Pb2O(SeO4) (space group C2/m) was studied in DFT (r2SCAN), where its electrons per atom (filled shells, Pb 6s) equals 1.8, its band centre from the valence band top (filled shells, Pb 6s) equals -5.24 eV, its electrons per atom (filled shells, Pb 6p) equals 0.9, its band centre from the valence band top (filled shells, Pb 6p) equals -2.77 eV, its electrons per atom (filled shells, Se 4p) equals 1.4 and its band centre from the valence band top (filled shells, Se 4p) equals -6.04 eV.
CsPaPt2Sb2 (space group P-3m1, #164) was studied in r2SCAN+rVV10, where its electrons per atom (filled shells, Pt 5d) equals 8.9, its band centre from the Fermi level (filled shells, Pt 5d) equals -3.79 eV, its electrons per atom (filled shells, Sb 5s) equals 1.6, its band centre from the Fermi level (filled shells, Sb 5s) equals -9.52 eV, its electrons per atom (filled shells, Sb 5p) equals 3.6 and its band centre from the Fermi level (filled shells, Sb 5p) equals -2.87 eV.